Computed values

When Hf2CrPd (space group P4/mmm) is calculated with r2SCAN, the T_C is 492 K, the molecular-field ordering temperature is 710 K, the paramagnetic Curie temperature θ_p is 710 K and the width of the magnon spectrum is 553 meV.
We ran r2SCAN+U on Zn2Eu2O2SeS (space group P3m1) and found that its T_C is 16 K, its molecular-field ordering temperature is 21 K, its paramagnetic Curie temperature θ_p is 20 K, its width of the magnon spectrum is 2.2 meV, its spin wave stiffness D is 5.6 meV Å² and its A_exch is 0.20 pJ/m.